Calculated properties

- rhombohedral Bi2Se3 in R-3c, No. 167: r2SCAN+rVV10 unit cell volume (hexagonal axes, Z = 6) 928.2 Å³
- pyrite-type SiN2: SevenNet-l3i5 (machine-learned potential) unit cell volume 90.75 Å³, number of formula units Z 4
- monoclinic Be7NbO9F in P2, No. 3: r²SCAN unit cell volume 290.2 Å³, number of formula units Z 2
- tetragonal MgAu5Al in P4/mmm, No. 123: r²SCAN unit cell volume (Z = 1) 125.2 Å³, volume per atom 17.88 Å³
- Mg3CdCu2 in P4/mmm: PET-OMAD-S (machine-learned potential) unit cell volume (6 atoms) 100.7 Å³
- rhombohedral Sr3Ga2O6 in R-3c, No. 167: GGA-PBEsol unit cell volume (hexagonal axes, 66 atoms) 1008 Å³
- hcp Sc in P63/mmc: GGA-PBEsol unit cell volume (2 atoms) 47.27 Å³
- hexagonal CrS in P63/mmc, No. 194: MACE-MPA-0 (machine-learned potential) (remark: not the ground state) unit cell volume (4 atoms) 57.05 Å³, volume per atom 14.26 Å³